First-principles data

When Ni3Sn-type Ti₃In is calculated with GGA-PBEsol, the conventional cell volume (Z = 2) is 139.7 Å³.

When LuGaAl₂S₆ (R3m, No. 160) is calculated with DFT-LDA, the unit cell volume (hexagonal axes, Z = 3) is 604.5 Å³.